{"formula": "As1 Ga1 Si2", "sg": "P3m1", "xc": "PBEsol, quasi-harmonic to first order, at constant pressure, with the electrons' part, if any", "isobaric heat capacity Cp at 300 K (PBEsol) [J/(mol K)]": 87.2}